Computed values

T′-CuLa2O4 / PET-OMat-S (machine-learned potential) / unit cell volume: 203.9 Å³ / number of atoms in the cell: 14
triclinic C7Cr3Mo3N5W6 (P1) / DFT-r2SCAN / volume of the unit cell (24 atoms): 234.3 Å³
Hf3ZrPd4Ge4 (Pm) / DFT-r2SCAN / conventional cell volume: 202.3 Å³ / number of atoms in the cell: 12
trigonal BeS4Se2Zn5 (P3m1) / DFT-PBEsol / volume of the unit cell (12 atoms): 232.0 Å³
trigonal palladium hafnium oxide (Pd2HfO6) (P-3m1) / DFT-r2SCAN / unit cell volume: 110.5 Å³ / number of formula units Z: 1 / volume per atom: 12.28 Å³
hcp Pd (P63/mmc) / DFT-r2SCAN / conventional cell volume: 30.09 Å³ / number of atoms in the cell: 2 / volume per atom: 15.05 Å³
rhombohedral Bi3Ga3InP (R3m) / DFT-PBE / unit cell volume (hexagonal axes, Z = 3): 756.2 Å³
triclinic C6H6BIO2 (P-1) / HSE06+D3 / unit cell volume: 386.9 Å³ / number of atoms in the cell: 32